Computed values

Crystal; Symmetry; Case; Theory; Remark; Result; lab value
La3TaO7(100) (Cmcm)/GaN(11-20) (P6_3mc) stack; -; -; r²SCAN+rVV10 with HSE06 band edges; -; "valence band offset ΔE_v (positive if lower in GaN) -0.416 eV; conduction band offset ΔE_c (positive if lower in GaN) 1.31 eV"; -
LaP2; Cc; -; r²SCAN; -; "refractive index for light polarized at θ = 60° from z and φ = 0° from x 3.632; refractive index for light polarized at θ = 30° from z and φ = 180° from x 3.685; n (E ∥ b) 3.719"; -
a-Hf0.3333O0.6667; -; point defect F_i, averaged over sites; HSE06; "this method missed its lab check; a learned potential made the glass"; "vertical charge transition level above the VBM, charge 0 to -1 2.64 eV; 0 → -1 charge transition level below the conduction band bottom, atoms fixed in the relaxed structure of charge state 0 3.00 eV"; -
Sr(NO3)2; Pa-3; -; LDA; -; ΔE_f -1.49 eV per atom; formation enthalpy = -982.36 kJ/mol, or -1.1313 eV/atom (single crystal, 298.15 K)
bilayer with LaOBr on top of Bi2Se3; -; -; r²SCAN+rVV10 with HSE06 band edges; this method failed a lab check: barrier for holes; valence band offset ΔE_v (positive if lower in LaOBr) 1.60 eV; -
ScNb2B4; Immm; (100) surface, 7.8 Å film; N12; -; work function φ 3.56 eV; -
C12H12BIN2O3; P-1; -; r²SCAN + SOC; -; r²SCAN energy gap with spin-orbit interaction 2.73 eV; -
BaMgAg (001); Pnma; slab thickness = 17.9 Å; PBEsol; -; work function φ 2.32 eV; -
LuAgSi; P-62m; -; r²SCAN; -; ρλ product along the least favorable axis 105 ×10⁻¹⁶ Ω m²; -
La3Zn2In3; Immm; -; r²SCAN; -; "mean Bader atomic volume of lanthanum 24.9 Å^3; mean Bader atomic volume of zinc 20.6 Å^3; mean Bader atomic volume of indium 31.4 Å^3"; -
MnRhCl6; C2; sheet, 2 layers; r²SCAN+rVV10; -; surface electron affinity χ 6.50 eV; -
PdSbAs; P2_13; -; r²SCAN; -; magnetic moment per atom 0.00 μB per atom; -
Li2Sc2CO2; R-3m; -; r²SCAN, of the electrons alone, at long wavelengths; -; "linear birefringence 0.951; refractive index n 2.802"; -
Sc8RuAg2; C2/m; -; r²SCAN; -; mean imaginary part of the interband dielectric function from 800 to 2500 nm 36; -
Ca2BiMnO6; Cmc2_1; -; r²SCAN+U; -; constant-volume specific heat capacity at 298 K 0.448 J/(g K); -
Ca0.5Ce0.5Rh2; Fd-3m; randomly mixed alloy; r²SCAN; -; "⟨d_NN(Ca–Ca)⟩ 3.17 Å; mean nearest-neighbor Ca–Ce bond distance 3.27 Å; mean nearest-neighbor Ca–Rh bond distance 3.13 Å; ⟨d_NN(Ce–Ce)⟩ 3.32 Å; mean nearest-neighbor Ce–Rh bond distance 3.10 Å"; -
Cs3Au3Bi2; C2/c; -; HSE06; -; calculated bandgap energy 1.69 eV; -
Co2(CO3)(OH)2; P2_1/c; -; Boltzmann equation in r²SCAN+U; -; "proportion of κ_lat due to intermode phonon tunnelling at room temperature (Boltzmann transport, r²SCAN+U) 9.41 %; mean fractional linewidth ⟨Γ/ω⟩ at room temperature from the r2SCAN+U phonon Boltzmann equation 2.92 %"; -
CsLi3Y2S5; Cmcm; -; HSE06; -; calculated bandgap energy 3.53 eV; -
Cu2MnInS4; I-42m; -; r²SCAN; -; "magnitude of the Mn quadrupole coupling constant 4.68 MHz; highest zero-field quadrupole resonance frequency of the Mn nuclei 1.40 MHz; V_zz(In) -0.16 ×10²¹ V/m²; electric field gradient asymmetry η at the indium nucleus 0.00; magnitude of the In quadrupole coupling constant 2.92 MHz; highest zero-field quadrupole resonance frequency of the In nuclei 0.487 MHz"; -
La4O4(Se2)(SeO3); P-1; -; r²SCAN; -; bulk modulus B 72 GPa; -
CdAlSbTe; R3m; point defect In_Cd, at the chemical potential limit most favorable to the defect; r²SCAN+rVV10 with HSE06 band edges; further charges may be stable; "E_f(q = +1, E_F = E_VBM) -0.59 eV; E_f(q = -1, E_F = E_VBM) 2.43 eV"; -
GaAs; -; point defect Ru_Ga; DD-RSH-CAM; -; "0–0 transition energy for electron capture starting from charge state +1 0.94 eV; relaxation energy for electron capture in charge state +1 0.22 eV; mean energy of the phonons coupled to electron capture by a center of charge +1 21 meV; Huang–Rhys factor S (lower bound, electron capture, q = +1) 10.1; classical electron capture barrier for charge state +1 0.61 eV; emission maximum assuming radiative electron capture by a center of charge +1 0.73 eV"; -
AlPO4; R-3; -; HSE06; -; calculated bandgap energy 7.31 eV; AlPO4 (phase not stated): optical gap = 8.1 eV
P63/mmc Mg(10-10) on Fm-3m RbI(100); -; -; r²SCAN+rVV10; -; "minimum interfacial distance 3.06 Å; dipole potential step across the interface 1.20 eV"; -
Co3AuAl4; P3m1; -; r²SCAN+rVV10; -; "polycrystalline shear wave velocity 2.366 km/s; θ_D from elastic constants 331.0 K"; -
scheelite-type BaWO4; I41/a; +3.6% shear strain between [110] and [001]; HSE06; -; "calculated minimum direct band gap 6.460 eV; strain energy 1.870 meV per atom; shear stress component 0.965 GPa"; -
V2MnRu5; I4/mmm; -; r²SCAN; -; "V_zz(V) -1.05 ×10²¹ V/m²; electric field gradient asymmetry η at the vanadium nucleus 0.72; magnitude of the V quadrupole coupling constant 1.33 MHz; highest zero-field quadrupole resonance frequency of the V nuclei 0.268 MHz; V_zz(Mn) -0.39 ×10²¹ V/m²; electric field gradient asymmetry η at the manganese nucleus 0.00"; -
Ca2MgAs2; Cmc2_1; 300 K; r²SCAN+rVV10; -; "phonon frequency at which cumulative κ_lat reaches 50% of the total 54 cm^-1; phonon frequency at which cumulative κ_lat reaches 90% of the total 127 cm^-1"; -
MgPt2In3; Pmc2_1; -; r²SCAN; -; "unscreened Drude plasma frequency ħω_p 4.09 eV; unscreened plasma energy (minimum over polarisation directions) 3.03 eV; lowest-energy plasmon 12.28 eV; plasmonic quality factor −ε_1/ε_2 at 633 nm 0.37; solar absorptance at zero transmittance 33 %; visible transmittance T_vis at a film thickness of 10 nm 23 %"; -
CdI2-type SiS2; -; 300 K; r²SCAN+rVV10; -; "median velocity of phonons carrying heat along the worst-conducting direction 2.3 km/s; median τ of heat-carrying phonons along the direction of lowest κ 58 ps"; -
Na3U2TaN6; C2/m; -; r²SCAN shifted to the HSE06 gap; -; "refractive index along c* at a wavelength of 589 nm 2.22; a-axis refractive index at 589 nm 2.86; refractive index n_b at 589 nm 2.86"; -